First-principles data

formula & symmetry & case & theory & remark & result \\
\hline
MgLaCu2 & Fm-3m & +1.2% biaxial strain parallel to (111) & GGA-PBEsol & doubtful & energy relative to the unstrained cell 0.254 meV/atom \\
NaInHfF6 & P312 & +3% biaxial strain in the (10-10) plane, other dimensions held & PET-MAD-S 1.6 (machine-learned potential) & - & energy relative to the unstrained cell 4.858 meV/atom; mean in-plane stress, positive in tension 1.250 GPa \\
inverse spinel Mg2TiO4 & Imma & +1.5% biaxial strain in the (001) plane & rigid-ion Morse (force field) & - & energy relative to the unstrained cell 2.896 meV/atom; mean in-plane stress, positive in tension 2.764 GPa \\
Li2MgBr4 & Cmmm & +1.6% [010] uniaxial strain & GGA-PBEsol & - & energy relative to the unstrained cell 0.521 meV/atom; uniaxial stress, positive in tension 0.482 GPa \\
SnGeSe4 & C2/m & +1.5% (100) biaxial strain, out-of-plane dimension fixed & BEEF-vdW & - & energy relative to the unstrained cell 4.176 meV/atom; mean in-plane stress, positive in tension 1.600 GPa \\
scheelite-type barium tungstate & I4_1/a & -1.5% biaxial strain parallel to (001) & r²SCAN & - & energy relative to the unstrained cell 3.082 meV/atom; mean in-plane stress, positive in tension -1.782 GPa \\
BaCuSn3 & I4mm & -1% biaxial strain parallel to (100) & MACE-MPA-0 (machine-learned potential) & - & energy relative to the unstrained cell 0.889 meV/atom; mean in-plane stress, positive in tension -0.526 GPa \\
MoPt2Se5Te & Cm & +1.5% uniaxial strain along [010], other dimensions held & optPBE-vdW & - & energy relative to the unstrained cell 1.705 meV/atom; uniaxial stress, positive in tension 1.559 GPa \\